First-principles data

r2SCAN meta-GGA gives Ag7InSr2 (#115) a resistivity times mean free path along worst axis of 17.9 ×10⁻¹⁶ Ω m².
r2SCAN meta-GGA gives Ba2Mg(BO3)2 (R-3m) (at 300 K) a cubic forces at classical thermal displacements percent of harmonic of 14, a four phonon percent of heat carrying phonons scattering of 19 and a tunnelling percent of conductivity of 11.
r2SCAN+rVV10 predicts that C14H9CuN6S (P-1) has an elastic constant (C24) of -19.2 GPa, an elastic constant (C25) of -5.2 GPa, an elastic constant (C26) of 3.9 GPa, an elastic constant (C34) of -6.4 GPa, an elastic constant (C35) of -2.9 GPa and an elastic constant (C36) of 4.8 GPa.
r2SCAN+SOC predicts that ordered Na1.5Li0.5SnO3 (#12) has a valence spin splitting of 0.00 meV, a valence spin splitting coefficient α of 0.00 eV Å, a conduction spin splitting of 0.00 meV and a conduction spin splitting coefficient α of 0.00 eV Å.